Calculated properties

Q: What does r²SCAN give for NaAgPbCdCl6 (R3, #146)?
A: The conventional cell volume (hexagonal axes, 30 atoms) is 789.1 Å³ and the volume per atom is 26.30 Å³.